Simulation summary

DFT-PBEsol run on PbSn2Si5 (space group P-42m) finished: lowest optical phonon at the zone centre (negative if imaginary) = 50.93 cm⁻¹
r2SCAN+rVV10 run on AgRaSb (space group P6_3/mmc) finished: net moment = 0.00 μB per atom
DFT-r2SCAN run on Au0.254Ag0.746 (space group Fm-3m), disordered solid solution finished: mixing energy = -45.0 meV/atom, interaction parameter = -0.238 eV per shared site, density = 12.5 g/cm³, volume above Vegard's law = -0.1 %
DFT-r2SCAN run on MnCrAs (space group P4/nmm) finished: field gradient Vzz (Cr) = -1.81 ×10²¹ V/m², field gradient's asymmetry (Cr) = 0.83, quadrupole coupling size (Cr) = 6.58 MHz, highest NQR line (Cr) = 3.64 MHz, field gradient Vzz (Mn) = -3.51 ×10²¹ V/m², field gradient's asymmetry (Mn) = 0.34